Calculated properties

compound & theory & result \\
\hline
monoclinic As$_{2}$Te$_{3}$ (100)/orthorhombic BaH$_{2}$ (001) interface & r2SCAN+rVV10 with HSE06 band edges & valence band lineup (As$_{2}$Te$_{3}$ measured from BaH$_{2}$) 0.37 eV; conduction band lineup (As$_{2}$Te$_{3}$ measured from BaH$_{2}$) -2.85 eV \\
F-43m ZnS(110) on I41/amd TiO2(101) & r2SCAN+rVV10 with HSE06 band edges & valence band lineup (ZnS measured from TiO$_{2}$) 2.08 eV; conduction band lineup (ZnS measured from TiO$_{2}$) 1.89 eV \\
β-ThCl$_{4}$ (001)/α-CdP$_{2}$ (100) interface & r2SCAN+rVV10 with HSE06 band edges & valence band lineup (ThCl$_{4}$ measured from CdP$_{2}$) -3.30 eV; conduction band lineup (ThCl$_{4}$ measured from CdP$_{2}$) -0.340 eV \\
R3m BaTiO3(11-20) on Pnma SnS(100) & r2SCAN+rVV10 with HSE06 band edges & valence band lineup (BaTiO$_{3}$ measured from SnS) -2.77 eV \\
orthorhombic SrZrO$_{3}$ (001)/cubic InP (110) interface & r2SCAN+rVV10 with HSE06 band edges & valence band lineup (SrZrO$_{3}$ measured from InP) -3.14 eV; conduction band lineup (SrZrO$_{3}$ measured from InP) 0.778 eV \\
rock-salt MgO (100)/cubic ZnSe (110) interface & r2SCAN+rVV10 with HSE06 band edges & valence band lineup (MgO measured from ZnSe) -0.100 eV; conduction band lineup (MgO measured from ZnSe) 4.25 eV \\
cubic ZnS (110)/rhombohedral CaCO$_{3}$ (21-34) interface & r2SCAN+rVV10 with HSE06 band edges & valence band lineup (ZnS measured from CaCO$_{3}$) 1.90 eV; conduction band lineup (ZnS measured from CaCO$_{3}$) -1.83 eV \\
LiCoO₂(0001) with a BaCu₂O₂(100) overlayer & r2SCAN+rVV10 with HSE06 band edges & valence band lineup (BaCu$_{2}$O$_{2}$ measured from LiCoO$_{2}$) 1.15 eV; conduction band lineup (BaCu$_{2}$O$_{2}$ measured from LiCoO$_{2}$) -0.521 eV \\